Task: estimate the r²SCAN result for the H_i defect in Fe13Si3 [Pm-3m].
Answer: change of the cell's net moment with one H atom added 0.06 μB and net moment lost on adding one H atom -0.06 μB